First-principles data

r2SCAN+rVV10 run on amorphous Si₀.₅₆Al₀.₃₅Zr₀.₀₉OxNy (N/(N+O) = 0.34) (remark: a learned potential made the glass) finished: harmonic heat capacity (100 K) = 0.206 J/(g K), harmonic heat capacity (150 K) = 0.353 J/(g K), harmonic heat capacity (200 K) = 0.482 J/(g K), harmonic heat capacity (250 K) = 0.590 J/(g K), harmonic heat capacity (300 K) = 0.679 J/(g K), harmonic heat capacity (400 K) = 0.810 J/(g K)
r2SCAN+rVV10 run on amorphous Ta₂O₅-La₂O₃ (35 mol% La₂O₃, balance Ta₂O₅) (remark: a learned potential made the glass) finished: harmonic heat capacity (100 K) = 0.141 J/(g K), harmonic heat capacity (150 K) = 0.199 J/(g K), harmonic heat capacity (200 K) = 0.242 J/(g K), harmonic heat capacity (250 K) = 0.275 J/(g K), harmonic heat capacity (300 K) = 0.299 J/(g K), harmonic heat capacity (400 K) = 0.331 J/(g K)
r2SCAN+rVV10 run on amorphous Ti₀.₇₆Zn₀.₁₇Ta₀.₀₇O₁.₈₆₅ (remark: a learned potential made the glass) finished: harmonic heat capacity (100 K) = 0.221 J/(g K), harmonic heat capacity (150 K) = 0.350 J/(g K), harmonic heat capacity (200 K) = 0.453 J/(g K), harmonic heat capacity (250 K) = 0.530 J/(g K), harmonic heat capacity (300 K) = 0.587 J/(g K), harmonic heat capacity (400 K) = 0.660 J/(g K)
r2SCAN+rVV10 run on amorphous As₃₀Ga₅Sb₁₅Se₅₀ (remark: a learned potential made the glass) finished: harmonic heat capacity (100 K) = 0.213 J/(g K), harmonic heat capacity (150 K) = 0.251 J/(g K), harmonic heat capacity (200 K) = 0.269 J/(g K), harmonic heat capacity (250 K) = 0.279 J/(g K), harmonic heat capacity (300 K) = 0.284 J/(g K), harmonic heat capacity (400 K) = 0.290 J/(g K)